Calculated properties

garnet-type Al₂Co₃Si₃O₁₂
functional: MS2
Co spin moment: 2.61 μB